Simulation summary

Q: What does r²SCAN give for ThB2O5 (C2/c, monoclinic)?
A: The isochoric specific heat at 298 K is 0.375 J/(g K).